Calculated properties

1. Co5Ge2B (001) surface (space group I4/mcm): r²SCAN E_vac − EF 4.36 eV